Computed values

We ran r2SCAN and r2SCAN+rVV10 on K₂ZnCl₄ (potassium tetrachlorozincate) (space group Pna2₁, #33) and found that its largest electrons' part of the Pockels coefficient is 0.02 pm/V.